Computed values

When RbNaO in P4/nmm is calculated with the Bethe-Salpeter equation (on r2SCAN's bands), the lowest singlet exciton binding energy from the Bethe–Salpeter equation is 0.523 eV, the ΔEST is 94.5 meV, the polarization-maximized oscillator strength of the lowest bright excitonic transition is 3.187 per nm³, the first bright exciton's total oscillator strength is 2.12 per nm³, the splitting between the lowest singlet and the first non-dark singlet is 0.000 meV and the splitting between the lowest singlet and the lowest bright exciton is 0.000 meV.